Computed values

Q: What does DFT (PBE) give for cubic platinum digermanide in Pa$\bar{3}$, cubic?
A: The net spin moment is 0.0 Bohr magnetons per atom.

Task: estimate the HSE06 hybrid DFT result for rhombohedral mercury titanate in R3c, rhombohedral.
Answer: calculated E$_{gap}$ 2.8 eV